Zr3Se2Te4 (space group P-3m1), -0.75% biaxial strain in the (0001) plane
functional: r2SCAN+rVV10
computed VBM–CBM gap: 0.00 eV

GaGe2SbTe6 (space group P-31c)
functional: r2SCAN+rVV10
mass density: 5.90 g/cm³
decomposition energy (negative if stable): 30 meV atom⁻¹
cohesive energy (E_coh): 3.03 eV per atom

monoclinic YNdK2S4 (space group P2/m, monoclinic)
functional: r2SCAN+rVV10
splitting of the top two valence bands: 0.00 eV

orthorhombic PbCd3Se2Te2 (space group Fmm2, orthorhombic)
functional: HISS
computed minimum direct energy gap: 2.497 eV
m_h* (harmonic average over directions): 0.722 m0

rhombohedral AlZnSrBa (space group R3m, rhombohedral)
functional: r2SCAN+rVV10
magnitude of C_Q(Sr): 11.8 MHz
highest NQR transition frequency for Sr: 1.97 MHz
electric field gradient V_zz at Zn: 7.70 ×10²¹ V/m²
EFG asymmetry (Zn): 0.00
magnitude of C_Q(Zn): 22.7 MHz
highest NQR transition frequency for Zn: 6.81 MHz

triclinic barium pyroborate (space group P-1, triclinic)
functional: r2SCAN
remark: without LO-TO splitting
highest phonon wavenumber at q = 0 (without LO–TO splitting): 1427 cm-1

tetragonal Mg5Y4 (space group I4/mmm, tetragonal)
functional: r2SCAN
Y 4d contribution to N(E_F) in states per eV per Y atom: 0.98

Tl2TcClF5 (space group I4mm)
functional: r2SCAN
n(Tl 6s) per atom summed over filled states: 1.9
centre of gravity of the occupied Tl 6s states with respect to the top of the valence band: -3.09 eV
n(Tl 6p) per atom summed over filled states: 0.4
centre of gravity of the occupied Tl 6p states with respect to the top of the valence band: -3.74 eV
n(Tc 4d) per atom summed over filled states: 4.6
centre of gravity of the occupied Tc 4d states with respect to the top of the valence band: -3.24 eV

hexagonal Ga2CrSc6 (space group P-62m, hexagonal)
functional: r2SCAN
density of electronic states at ε_F: 0.62 per eV per atom

tetragonal AlNbTi2C (space group P4/mmm, tetragonal)
functional: r2SCAN
single-crystal elastic constant C11: 344 GPa
single-crystal elastic constant C12: 88.1 GPa
single-crystal elastic constant C13: 92.8 GPa
single-crystal elastic constant C33: 344 GPa
single-crystal elastic constant C44: 37.9 GPa
single-crystal elastic constant C66: 115 GPa

Sc4TeSe3 (space group Pmmm)
functional: r2SCAN
average volume of scandium atoms by Bader partitioning: 11.9 Å³
average volume of tellurium atoms by Bader partitioning: 35.6 Å³
average volume of selenium atoms by Bader partitioning: 30.1 Å³

orthorhombic In2RhCa (space group Cmcm, orthorhombic)
functional: SevenNet-l3i5 (machine-learned potential)
compression modulus: 66 GPa